Mo2MnO8 in No. 2
functional: r²SCAN+U+rVV10
V_zz(Mn): 2.68 ×10²¹ V/m²
quadrupole asymmetry parameter for manganese: 0.99
unsigned quadrupole coupling constant (QCC) of Mn: 21.4 MHz
frequency of the uppermost Mn NQR line: 5.67 MHz
V_zz(Mo): 6.49 ×10²¹ V/m²
quadrupole asymmetry parameter for molybdenum: 0.14

OsAlCoO6 in No. 163
functional: r²SCAN+U
V_zz(Co): 8.18 ×10²¹ V/m²
quadrupole asymmetry parameter for cobalt: 0.00
unsigned quadrupole coupling constant (QCC) of Co: 83.1 MHz
frequency of the uppermost Co NQR line: 17.8 MHz
quadrupole asymmetry parameter for aluminum: 0.00

SnLa in No. 63
functional: r2SCAN meta-GGA
V_zz(Sn): -16.8 ×10²¹ V/m²
quadrupole asymmetry parameter for tin: 0.33

Pd3GeBi2 in No. 36
functional: r2SCAN meta-GGA
V_zz(Ge): 6.14 ×10²¹ V/m²
quadrupole asymmetry parameter for germanium: 0.96
unsigned quadrupole coupling constant (QCC) of Ge: 29.1 MHz
frequency of the uppermost Ge NQR line: 4.46 MHz
V_zz(Bi): 38.5 ×10²¹ V/m²
quadrupole asymmetry parameter for bismuth: 0.65

Fr2CO3·3H2O in P2/c
functional: r2SCAN meta-GGA
V_zz(Fr): -8.90 ×10²¹ V/m²
quadrupole asymmetry parameter for francium: 0.62
V_zz(C): 3.01 ×10²¹ V/m²
quadrupole asymmetry parameter for carbon: 0.26

ZrTiRu in P4/nmm
functional: r2SCAN meta-GGA
V_zz(Zr): 1.05 ×10²¹ V/m²
quadrupole asymmetry parameter for zirconium: 0.00
unsigned quadrupole coupling constant (QCC) of Zr: 4.45 MHz
frequency of the uppermost Zr NQR line: 1.34 MHz
V_zz(Ti): 0.65 ×10²¹ V/m²
quadrupole asymmetry parameter for titanium: 0.00

CoNa4O3 in No. 9
functional: r²SCAN+U
V_zz(Co): 3.29 ×10²¹ V/m²
quadrupole asymmetry parameter for cobalt: 0.56
unsigned quadrupole coupling constant (QCC) of Co: 33.5 MHz
frequency of the uppermost Co NQR line: 6.94 MHz

Nb2Ti4Ge3N3 in No. 15
functional: r2SCAN meta-GGA
V_zz(Nb): -1.64 ×10²¹ V/m²
quadrupole asymmetry parameter for niobium: 0.68
unsigned quadrupole coupling constant (QCC) of Nb: 12.7 MHz
frequency of the uppermost Nb NQR line: 2.03 MHz

Cs2CrTiS4 in Fddd
functional: r²SCAN+rVV10
V_zz(S): 3.55 ×10²¹ V/m²
quadrupole asymmetry parameter for sulfur: 0.11
unsigned quadrupole coupling constant (QCC) of S: 5.95 MHz
frequency of the uppermost S NQR line: 2.98 MHz

Ir2CoFe in No. 123
functional: r2SCAN meta-GGA
V_zz(Fe): -1.68 ×10²¹ V/m²
V_zz(Co): -8.29 ×10²¹ V/m²
quadrupole asymmetry parameter for cobalt: 0.76
unsigned quadrupole coupling constant (QCC) of Co: 84.1 MHz
frequency of the uppermost Co NQR line: 16.9 MHz

Li3Tl3PtO8 in R-3m
functional: r2SCAN meta-GGA
V_zz(Li): 0.111 ×10²¹ V/m²
quadrupole asymmetry parameter for lithium: 0.93
unsigned quadrupole coupling constant (QCC) of Li: 0.108 MHz
frequency of the uppermost Li NQR line: 0.061 MHz
V_zz(Tl): 21.7 ×10²¹ V/m²
quadrupole asymmetry parameter for thallium: 0.02

AcZnSbO5 in C2/c
functional: r2SCAN meta-GGA
V_zz(Zn): 3.89 ×10²¹ V/m²
quadrupole asymmetry parameter for zinc: 0.10
unsigned quadrupole coupling constant (QCC) of Zn: 11.5 MHz
frequency of the uppermost Zn NQR line: 3.44 MHz
V_zz(Ac): 58.9 ×10²¹ V/m²
quadrupole asymmetry parameter for actinium: 0.25

CrFrBr3 in No. 12
functional: r²SCAN+U+rVV10
V_zz(Fr): 9.27 ×10²¹ V/m²
quadrupole asymmetry parameter for francium: 0.10

PuCu2Cs2O6 in No. 12
functional: r²SCAN+U
V_zz(Cs): -2.53 ×10²¹ V/m²
quadrupole asymmetry parameter for cesium: 0.95
unsigned quadrupole coupling constant (QCC) of Cs: 0.210 MHz
frequency of the uppermost Cs NQR line: 0.041 MHz
V_zz(Cu): 3.85 ×10²¹ V/m²
quadrupole asymmetry parameter for copper: 0.61

MnZn2 in P6/mmm
functional: r2SCAN meta-GGA
V_zz(Mn): -3.01 ×10²¹ V/m²
quadrupole asymmetry parameter for manganese: 0.12
unsigned quadrupole coupling constant (QCC) of Mn: 24.1 MHz
frequency of the uppermost Mn NQR line: 7.19 MHz
V_zz(Zn): 5.05 ×10²¹ V/m²
quadrupole asymmetry parameter for zinc: 0.12

MgSiF6 in No. 148
functional: r2SCAN meta-GGA
V_zz(F): 13.9 ×10²¹ V/m²
quadrupole asymmetry parameter for fluorine: 0.09

SnCe2At2 in No. 166
functional: r²SCAN+rVV10
V_zz(Sn): -0.25 ×10²¹ V/m²
quadrupole asymmetry parameter for tin: 0.71
V_zz(At): 0.34 ×10²¹ V/m²
quadrupole asymmetry parameter for astatine: 0.01

Ni3TeSe in No. 11
functional: r2SCAN meta-GGA
V_zz(Te): -10.9 ×10²¹ V/m²
quadrupole asymmetry parameter for tellurium: 0.72
V_zz(Se): -2.09 ×10²¹ V/m²
quadrupole asymmetry parameter for selenium: 0.20

Cs2PbNb6Cl18 in R-3
functional: r²SCAN+rVV10
V_zz(Nb): -8.42 ×10²¹ V/m²
quadrupole asymmetry parameter for niobium: 0.01
unsigned quadrupole coupling constant (QCC) of Nb: 65.2 MHz
frequency of the uppermost Nb NQR line: 10.9 MHz

RhCoSrO6 in No. 1
functional: r²SCAN+U
V_zz(Sr): -6.37 ×10²¹ V/m²
quadrupole asymmetry parameter for strontium: 0.21
unsigned quadrupole coupling constant (QCC) of Sr: 47.0 MHz
frequency of the uppermost Sr NQR line: 7.80 MHz
V_zz(Co): -13.4 ×10²¹ V/m²
quadrupole asymmetry parameter for cobalt: 0.04

SbSeO3F in No. 11
functional: r²SCAN+rVV10
V_zz(Sb): -35.2 ×10²¹ V/m²
quadrupole asymmetry parameter for antimony: 0.18
unsigned quadrupole coupling constant (QCC) of Sb: 462 MHz
frequency of the uppermost Sb NQR line: 138 MHz
V_zz(Se): -35.1 ×10²¹ V/m²
quadrupole asymmetry parameter for selenium: 0.10

InNi4Mg in No. 216
functional: r2SCAN meta-GGA
V_zz(Mg): 0.00 ×10²¹ V/m²
V_zz(Ni): -3.22 ×10²¹ V/m²
quadrupole asymmetry parameter for nickel: 0.00
unsigned quadrupole coupling constant (QCC) of Ni: 12.6 MHz
frequency of the uppermost Ni NQR line: 6.32 MHz
V_zz(In): 0.00 ×10²¹ V/m²

Ru5MoY2B2 in No. 127
functional: r2SCAN meta-GGA
V_zz(Y): 11.1 ×10²¹ V/m²
quadrupole asymmetry parameter for yttrium: 0.39
V_zz(Mo): -3.64 ×10²¹ V/m²
quadrupole asymmetry parameter for molybdenum: 0.00
unsigned quadrupole coupling constant (QCC) of Mo: 1.93 MHz
frequency of the uppermost Mo NQR line: 0.580 MHz

AlCu3Sc2 in No. 194
functional: r2SCAN meta-GGA
V_zz(Sc): 0.23 ×10²¹ V/m²
quadrupole asymmetry parameter for scandium: 0.00
unsigned quadrupole coupling constant (QCC) of Sc: 1.24 MHz
frequency of the uppermost Sc NQR line: 0.266 MHz
V_zz(Cu): -1.31 ×10²¹ V/m²
quadrupole asymmetry parameter for copper: 0.87

BiYCaSrO6 in No. 16
functional: r2SCAN meta-GGA
V_zz(Y): 1.16 ×10²¹ V/m²
quadrupole asymmetry parameter for yttrium: 0.58
V_zz(Bi): 2.59 ×10²¹ V/m²
quadrupole asymmetry parameter for bismuth: 0.39
unsigned quadrupole coupling constant (QCC) of Bi: 26.4 MHz
frequency of the uppermost Bi NQR line: 4.35 MHz

PtBaP2 in No. 10
functional: r2SCAN meta-GGA
V_zz(Ba): -7.30 ×10²¹ V/m²
quadrupole asymmetry parameter for barium: 0.12
unsigned quadrupole coupling constant (QCC) of Ba: 41.7 MHz
frequency of the uppermost Ba NQR line: 20.9 MHz
V_zz(P): 7.34 ×10²¹ V/m²
quadrupole asymmetry parameter for phosphorus: 0.42

PbCl2-type BaBrCl in No. 62
functional: r²SCAN+rVV10
V_zz(Ba): -4.14 ×10²¹ V/m²
quadrupole asymmetry parameter for barium: 0.91
unsigned quadrupole coupling constant (QCC) of Ba: 23.6 MHz
frequency of the uppermost Ba NQR line: 13.3 MHz
V_zz(Br): 4.32 ×10²¹ V/m²
quadrupole asymmetry parameter for bromine: 0.37

CuBaAsF in No. 129
functional: r2SCAN meta-GGA
V_zz(F): 1.01 ×10²¹ V/m²
quadrupole asymmetry parameter for fluorine: 0.00

PdTiGe in No. 189
functional: r2SCAN meta-GGA
V_zz(Ti): 0.80 ×10²¹ V/m²
quadrupole asymmetry parameter for titanium: 0.95
unsigned quadrupole coupling constant (QCC) of Ti: 4.78 MHz
frequency of the uppermost Ti NQR line: 0.925 MHz
V_zz(Pd): -3.19 ×10²¹ V/m²
quadrupole asymmetry parameter for palladium: 0.54

SnFe3Mg2 in No. 166
functional: r2SCAN meta-GGA
V_zz(Mg): -0.52 ×10²¹ V/m²
quadrupole asymmetry parameter for magnesium: 0.00
unsigned quadrupole coupling constant (QCC) of Mg: 2.48 MHz
frequency of the uppermost Mg NQR line: 0.744 MHz
V_zz(Fe): -8.23 ×10²¹ V/m²
quadrupole asymmetry parameter for iron: 0.19

montroydite (HgO) in No. 62
functional: r²SCAN+rVV10
V_zz(O): -12.1 ×10²¹ V/m²
quadrupole asymmetry parameter for oxygen: 0.51
unsigned quadrupole coupling constant (QCC) of O: 7.46 MHz
frequency of the uppermost O NQR line: 2.14 MHz

PuAgAc2O8 in No. 2
functional: r2SCAN meta-GGA
V_zz(Ag): -4.29 ×10²¹ V/m²
quadrupole asymmetry parameter for silver: 0.81
V_zz(Ac): -28.1 ×10²¹ V/m²
quadrupole asymmetry parameter for actinium: 0.61